DFT results

We ran r2SCAN+rVV10 shifted to the HSE06 gap on C28H16N4O2S2 in P-1 and found that its refractive index extrapolated to infinite wavelength is 2.50, its high-frequency dielectric constant is 6.24, its long-wavelength Δn is 0.569, its 589 nm birefringence is 1.038 and its photon energy at which the direct absorption coefficient reaches 1 μm⁻¹ is 0.78 eV.
We ran r2SCAN shifted to the HSE06 gap on As1 Lu1 O6 Ra2 in Fm-3m and found that its refractive index extrapolated to infinite wavelength is 2.01, its high-frequency dielectric constant is 4.06, its refractive index at a wavelength of 589 nm is 2.05, its Abbe number is 45, its photon energy at which the direct absorption coefficient reaches 1 μm⁻¹ is 4.66 eV and its theoretical absorption onset energy minus bandgap is 0.17 eV.
When F6 Ge1 Te2 Zn3 in C2 is calculated with r2SCAN shifted to the HSE06 gap, the refractive index extrapolated to infinite wavelength is 2.10, the high-frequency dielectric constant is 4.42, the refractive index at a wavelength of 589 nm is 2.21, the long-wavelength Δn is 0.219, the 589 nm birefringence is 0.288 and the Abbe number is 13.
We ran r2SCAN+rVV10 shifted to the HSE06 gap on C26H28O2S4 in P-1 and found that its refractive index extrapolated to infinite wavelength is 2.54, its high-frequency dielectric constant is 6.45, its refractive index at a wavelength of 589 nm is 1.69, its long-wavelength Δn is 1.859, its 589 nm birefringence is 1.272 and its photon energy at which the direct absorption coefficient reaches 1 μm⁻¹ is 0.91 eV.
When Cs3La3US8 in R-3m is calculated with r2SCAN+rVV10 shifted to the HSE06 gap, the refractive index extrapolated to infinite wavelength is 2.02, the high-frequency dielectric constant is 4.07, the refractive index at a wavelength of 589 nm is 2.09, the long-wavelength Δn is 0.128, the 589 nm birefringence is 0.166 and the photon energy at which the direct absorption coefficient reaches 1 μm⁻¹ is 2.58 eV.
We ran r2SCAN shifted to the HSE06 gap on Sr3Ta2O8 in C2/c and found that its refractive index extrapolated to infinite wavelength is 1.88, its high-frequency dielectric constant is 3.53, its refractive index at a wavelength of 589 nm is 1.91, its long-wavelength Δn is 0.040, its 589 nm birefringence is 0.043 and its Abbe number is 42.
When Ce1 Na3 Se6 U2 in C2/m is calculated with r2SCAN+rVV10 shifted to the HSE06 gap, the refractive index extrapolated to infinite wavelength is 2.93, the high-frequency dielectric constant is 8.59, the refractive index at a wavelength of 589 nm is 2.08, the long-wavelength Δn is 0.832, the 589 nm birefringence is 0.446 and the photon energy at which the direct absorption coefficient reaches 1 μm⁻¹ is 0.90 eV.
We ran r2SCAN shifted to the HSE06 gap + SOC on Cs1 F1 O3 U1 in P21/m and found that its refractive index extrapolated to infinite wavelength is 1.83, its high-frequency dielectric constant is 3.34, its refractive index at a wavelength of 589 nm is 1.88, its long-wavelength Δn is 0.119, its 589 nm birefringence is 0.116 and its Abbe number is 21.
We ran r2SCAN+U+rVV10 shifted to the HSE06 gap on Al2 Br6 I2 Mn1 in C2/m and found that its refractive index extrapolated to infinite wavelength is 1.86, its high-frequency dielectric constant is 3.45, its refractive index at a wavelength of 589 nm is 1.90, its long-wavelength Δn is 0.109, its 589 nm birefringence is 0.126 and its Abbe number is 29.
When Cl6 In1 Sn1 Y1 in P312 is calculated with r2SCAN+rVV10 shifted to the HSE06 gap, the refractive index extrapolated to infinite wavelength is 1.95, the high-frequency dielectric constant is 3.78, the refractive index at a wavelength of 589 nm is 2.02, the long-wavelength Δn is 0.052, the 589 nm birefringence is 0.057 and the Abbe number is 17.
We ran r2SCAN+rVV10 shifted to the HSE06 gap on C6H4Ag2N8 in Pna21 and found that its refractive index extrapolated to infinite wavelength is 1.96, its high-frequency dielectric constant is 3.86, its refractive index at a wavelength of 589 nm is 2.03, its long-wavelength Δn is 0.435, its 589 nm birefringence is 0.485 and its Abbe number is 18.
When Cu6 Mn1 Se8 Ta1 in F-43m is calculated with r2SCAN shifted to the HSE06 gap, the refractive index extrapolated to infinite wavelength is 3.21, the high-frequency dielectric constant is 10.3, the refractive index at a wavelength of 589 nm is 2.81, the photon energy at which the direct absorption coefficient reaches 1 μm⁻¹ is 0.78 eV, the theoretical absorption onset energy minus bandgap is 0.20 eV and the photon energy at which the direct absorption coefficient reaches 10 μm⁻¹ is 1.17 eV.
We ran r2SCAN+rVV10 shifted to the HSE06 gap on K2 Mg1 Pa2 Se6 in C2/m and found that its refractive index extrapolated to infinite wavelength is 2.18, its high-frequency dielectric constant is 4.77, its refractive index at a wavelength of 589 nm is 2.33, its long-wavelength Δn is 0.177, its 589 nm birefringence is 0.270 and its photon energy at which the direct absorption coefficient reaches 1 μm⁻¹ is 2.21 eV.
When Cs2SnSbH in P21/m is calculated with r2SCAN+rVV10 shifted to the HSE06 gap, the refractive index extrapolated to infinite wavelength is 2.56, the high-frequency dielectric constant is 6.57, the refractive index at a wavelength of 589 nm is 3.19, the long-wavelength Δn is 0.569, the 589 nm birefringence is 1.380 and the photon energy at which the direct absorption coefficient reaches 1 μm⁻¹ is 1.44 eV.
We ran r2SCAN+U shifted to the HSE06 gap on Ni3 O8 Zn2 in C2/m and found that its refractive index extrapolated to infinite wavelength is 2.78, its high-frequency dielectric constant is 7.72, its refractive index at a wavelength of 589 nm is 3.13, its long-wavelength Δn is 0.211, its 589 nm birefringence is 0.315 and its photon energy at which the direct absorption coefficient reaches 1 μm⁻¹ is 2.62 eV.
When C4H2Cl2N2S in P21/c is calculated with r2SCAN+rVV10 shifted to the HSE06 gap, the refractive index extrapolated to infinite wavelength is 2.02, the high-frequency dielectric constant is 4.09, the refractive index at a wavelength of 589 nm is 2.16, the long-wavelength Δn is 0.798, the 589 nm birefringence is 1.040 and the photon energy at which the direct absorption coefficient reaches 1 μm⁻¹ is 3.45 eV.
When Ga4 Mg1 Ni1 O8 in R3m is calculated with r2SCAN+U shifted to the HSE06 gap, the refractive index extrapolated to infinite wavelength is 1.88, the high-frequency dielectric constant is 3.52, the refractive index at a wavelength of 589 nm is 1.91, the long-wavelength Δn is 0.000, the 589 nm birefringence is 0.002 and the Abbe number is 41.
When K2NpBr4Cl2 in C2/m is calculated with r2SCAN+rVV10 shifted to the HSE06 gap, the refractive index extrapolated to infinite wavelength is 1.77, the high-frequency dielectric constant is 3.15, the refractive index at a wavelength of 589 nm is 1.81, the long-wavelength Δn is 0.040, the 589 nm birefringence is 0.046 and the Abbe number is 28.
When BaLaON in R3m is calculated with r2SCAN shifted to the HSE06 gap, the refractive index extrapolated to infinite wavelength is 2.33, the high-frequency dielectric constant is 5.44, the refractive index at a wavelength of 589 nm is 2.63, the long-wavelength Δn is 0.064, the 589 nm birefringence is 0.199 and the photon energy at which the direct absorption coefficient reaches 1 μm⁻¹ is 2.13 eV.
We ran r2SCAN+U shifted to the HSE06 gap on Cr1 O6 Sb1 Ti1 in P42nm and found that its refractive index extrapolated to infinite wavelength is 2.17, its high-frequency dielectric constant is 4.70, its refractive index at a wavelength of 589 nm is 2.24, its long-wavelength Δn is 0.141, its 589 nm birefringence is 0.149 and its Abbe number is 23.
When F4 Mo1 O2 Rb2 in Ama2 is calculated with r2SCAN shifted to the HSE06 gap, the refractive index extrapolated to infinite wavelength is 1.67, the high-frequency dielectric constant is 2.78, the refractive index at a wavelength of 589 nm is 1.69, the long-wavelength Δn is 0.186, the 589 nm birefringence is 0.206 and the Abbe number is 38.
We ran r2SCAN shifted to the HSE06 gap on cubic lanthana and found that its refractive index extrapolated to infinite wavelength is 1.94, its high-frequency dielectric constant is 3.78, its refractive index at a wavelength of 589 nm is 1.98, its Abbe number is 36, its photon energy at which the direct absorption coefficient reaches 1 μm⁻¹ is 5.24 eV and its theoretical absorption onset energy minus bandgap is 0.32 eV. In the lab, La2O3 (P-3m1) shows a refractive index of 2 and an electronic permittivity of 4 (refractive index squared).
We ran r2SCAN shifted to the HSE06 gap on Cd1 F4 K1 Tl1 in I4mm and found that its refractive index extrapolated to infinite wavelength is 1.64, its high-frequency dielectric constant is 2.70, its refractive index at a wavelength of 589 nm is 1.67, its long-wavelength Δn is 0.012, its 589 nm birefringence is 0.010 and its Abbe number is 34.
When As8 O18 Th1 in C2/c is calculated with r2SCAN shifted to the HSE06 gap, the refractive index extrapolated to infinite wavelength is 1.80, the high-frequency dielectric constant is 3.25, the refractive index at a wavelength of 589 nm is 1.83, the long-wavelength Δn is 0.034, the 589 nm birefringence is 0.038 and the Abbe number is 38.
When Co1 Cr1 Cu1 O4 in P4122 is calculated with r2SCAN+U shifted to the HSE06 gap, the refractive index extrapolated to infinite wavelength is 2.76, the high-frequency dielectric constant is 7.62, the refractive index at a wavelength of 589 nm is 3.33, the long-wavelength Δn is 0.130, the 589 nm birefringence is 0.866 and the photon energy at which the direct absorption coefficient reaches 1 μm⁻¹ is 1.31 eV.
We ran r2SCAN+U shifted to the HSE06 gap on Ca1 Mn1 O8 Se2 in R-3 and found that its refractive index extrapolated to infinite wavelength is 1.82, its high-frequency dielectric constant is 3.31, its refractive index at a wavelength of 589 nm is 1.85, its long-wavelength Δn is 0.039, its 589 nm birefringence is 0.042 and its Abbe number is 44.
When FrCuCm2S4 in Cmcm is calculated with r2SCAN+rVV10 shifted to the HSE06 gap, the refractive index extrapolated to infinite wavelength is 2.49, the high-frequency dielectric constant is 6.19, the refractive index at a wavelength of 589 nm is 2.70, the long-wavelength Δn is 0.128, the 589 nm birefringence is 0.195 and the photon energy at which the direct absorption coefficient reaches 1 μm⁻¹ is 2.66 eV.
When Ca1 Na2 O4 Ti1 in I-42m is calculated with r2SCAN shifted to the HSE06 gap, the refractive index extrapolated to infinite wavelength is 1.71, the high-frequency dielectric constant is 2.94, the refractive index at a wavelength of 589 nm is 1.74, the long-wavelength Δn is 0.044, the 589 nm birefringence is 0.047 and the Abbe number is 35.
We ran r2SCAN shifted to the HSE06 gap on Cs1 K3 O5 Sb2 in Cm and found that its refractive index extrapolated to infinite wavelength is 1.78, its high-frequency dielectric constant is 3.17, its refractive index at a wavelength of 589 nm is 1.83, its long-wavelength Δn is 0.070, its 589 nm birefringence is 0.083 and its Abbe number is 20.
We ran r2SCAN+rVV10 shifted to the HSE06 gap on Br4 Cs2 F2 Nb1 in C2/m and found that its refractive index extrapolated to infinite wavelength is 1.75, its high-frequency dielectric constant is 3.08, its refractive index at a wavelength of 589 nm is 1.79, its long-wavelength Δn is 0.120, its 589 nm birefringence is 0.145 and its photon energy at which the direct absorption coefficient reaches 1 μm⁻¹ is 3.08 eV.
We ran r2SCAN shifted to the HSE06 gap on strontium orthostannate in Cmce and found that its refractive index extrapolated to infinite wavelength is 1.86, its high-frequency dielectric constant is 3.44, its refractive index at a wavelength of 589 nm is 1.89, its long-wavelength Δn is 0.032, its 589 nm birefringence is 0.034 and its Abbe number is 41.
We ran r2SCAN shifted to the HSE06 gap on F5 K2 Sc1 in C2/m and found that its refractive index extrapolated to infinite wavelength is 1.44, its high-frequency dielectric constant is 2.06, its refractive index at a wavelength of 589 nm is 1.44, its long-wavelength Δn is 0.016, its 589 nm birefringence is 0.017 and its Abbe number is 94.